Calculated properties

[r2SCAN with HSE06 band edges] tetragonal SrCuTeF in P4/nmm, Li at the Sr position (LiSr), under the most favorable growth conditions for the defect: defect formation energy at mid-gap = -0.26 eV
[DFT (r2SCAN)] rhombohedral Sr₆BiAl(BO₃)₆ in R-3, at 300 kelvin: force from third-order IFCs as % of that from second-order IFCs at classical thermal displacements = 13, percent of heat-carrying phonon scattering due to four-phonon processes = 9, Wigner coherence term as a percentage of total κ_L = 25
[r2SCAN+rVV10 with HSE06 band edges] R-3m boron(10-11)/R3m molybdenum disulfide (0001) heterojunction: valence band lineup (film measured from the substrate) = 0.57 eV, conduction band lineup (film measured from the substrate) = 1.21 eV
[EAM (force field)] cubic Ti₂WNi in Fm-3m, +1% [001] uniaxial strain (remark: without LO-TO splitting): highest-frequency Γ mode without LO–TO splitting = 249 cm^-1
[DFT (r2SCAN)] monoclinic LaAu₂O₄ in C2/c: square root of the a-axis mean-square displacement of O at 298 K = 0.091 Å, u_rms(O) along b at 298 K = 0.082 Å, square root of the c-axis mean-square displacement (MSD) of O at 298 K = 0.089 Å
[DFT (r2SCAN)] hexagonal calcium monoaluminate: thermal-conductivity-weighted median phonon mean free path at 300 K from r2SCAN BTE calculations = 17.5 nm, Tr(κ_L)/3 of the isotopically pure material at 300 K (BTE, r2SCAN functional) = 2.51 W/mK, 4-phonon to total scattering rate ratio for heat-carrying modes (phonon BTE, r2SCAN, 300 K) = 14.9 %
[DFT (r2SCAN)] tetragonal TiPd₂ in I4/mmm, -3% strain along [001], no Poisson relaxation (remark: without LO-TO splitting): highest-frequency Γ mode without LO–TO splitting = 228 cm^-1
[DFT (r2SCAN)] Ti3Nb3Ge2Si in P-62m: width of the hyperbolic region = 0.00 eV, avg. Im ε_inter for λ from 800 to 2500 nm = 36